First-principles data

| compound | symmetry | functional | remark | result |
|---|---|---|---|---|
| MnRhPtAu | Pmmm, #47 | OFR2 | - | net magnetic moment 0.00 μB per formula unit |
| HgNpCl₅ | P-1, #2 | r2SCAN+rVV10 | - | magnetic moment per formula unit 3.00 μB |
| MnAl3N | P4/mmm | DFT (LDA) | another spin order may be lower | net magnetic moment 2.89 μB per formula unit |
| MgCdCu₂O₄ | Pm, #6 | DFT-r2SCAN | another spin order may be lower | total magnetic moment 2.0 μB per formula unit |
| Ta₃Au₄ | I4/mmm, #139 | DFT-PBEsol | - | total magnetic moment 0.00 μB/formula unit |
| manganese hexafluorotitanate | Fm-3m, #225 | AM05 | other calculations of this phase find no net moment | total spin moment 5.00 μB/formula unit |
| SrInGe | Pnma, #62 | r2SCAN+rVV10 | - | total spin moment 0.00 μB per formula unit |
| Pb₂CuTeO₆ | I4/m, #87 | DFT-PBEsol | other calculations of this phase find no net moment | total magnetic moment per formula unit 1.00 μB |